DFT results

1. C2I6La6Si [C2/m], at the lattice parameters of Y6SiC2I6: vdW-DF-C09 density of states within about 0.4 eV of the Fermi level 0.553 states/eV per atom
2. Rh5NiIn6 [P2/m], neutral In vacancy (next to 6 In, 1 Ni and 7 Rh), 24-atom cell: r²SCAN density of states within about 0.4 eV of the Fermi level 0.390 states/eV per atom